Ba3ZnSi2 (space group P21/c) by HSE → computed E_gap 0.80 eV
rubidium aluminate (space group Pbca), temperature: 300 by r²SCAN → r2SCAN BTE 4ph share of heat-carrying phonon scattering at T = 300 K 19.5 %, Λ50 at 300 K (phonon BTE, r2SCAN) 1.5 nm